Calculations on Tl₈HfTi₃O₂₀ (Pm) with HSE yield a computed band gap of 1.8 eV.
With r²SCAN, we obtain for TaPt₄Be₃ (P4/mmm) a reflectance (450 nm) of 52 %, a reflectance (550 nm) of 55 %, a reflectance (633 nm) of 58 % and a reflectance (650 nm) of 58 %.
Calculations on H on Se's site in 2H-WSe2 (P63/mmc) with r²SCAN+rVV10 with HSE06 band edges yield a unpaired electrons (charge +1) of 0.00 and a unpaired electrons (charge 0) of 1.
With r²SCAN+rVV10, we obtain for Y3MgIn3Te8 (R-3m) a field gradient Vzz (Y) of 1.71 ×10²¹ V/m², a field gradient's asymmetry (Y) of 0.52, a field gradient Vzz (Mg) of -0.22 ×10²¹ V/m², a field gradient's asymmetry (Mg) of 0.00, a quadrupole coupling size (Mg) of 1.04 MHz and a highest NQR line (Mg) of 0.313 MHz.